DFT results

trigonal SbSe in P-3m1, #164; r2SCAN+rVV10; E_above_hull 22 meV per atom; cohesive energy per atom 2.97 eV atom⁻¹; DOS(E_F) 0.03 per eV per atom; γ_bare 0.14 mJ/(mol K²); crystal density 5.94 g/cm^3; formation energy with SOC -0.212 eV atom⁻¹